DFT results

Within r²SCAN with spin–orbit coupling, lanthanum gold antimonide (LaAuSb) (space group P6_3/mmc, no. 194) (remark: The undoped crystal's own electrons and holes change the coefficient by 10 μV/K or more up to 10²⁰ per cm³ at 300 K, up to 10²⁰ at 600 K and up to 10²⁰ at 900 K, and the second set's often at heavier doping and lower temperature too. Those values, of which some even have their sign reversed, hang on the overlap, and on giving electrons and holes the same relaxation time. r2SCAN can close a real gap) is found to have an intrinsic Seebeck coefficient along the c axis at 300 K of 34 uV/K.
monoclinic BaBiO3 (space group C2/m) was studied in r²SCAN with spin–orbit coupling (remark: The undoped crystal's own electrons and holes change the coefficient by 10 μV/K or more up to 10¹⁸ per cm³ at 300 K, up to 10²⁰ at 600 K and up to 10²⁰ at 900 K, and the second set's often at heavier doping and lower temperature too. Those values, of which some even have their sign reversed, hang on the gap, and on giving electrons and holes the same relaxation time. r2SCAN usually makes a gap too narrow. HSE06 gives these bands a gap of 0.59 eV), where its thermopower S (undoped, T = 300 K) equals -118 uV/K, its thermopower S (undoped, T = 600 K) equals -66 uV/K and its thermopower S (undoped, T = 900 K) equals -58 uV/K.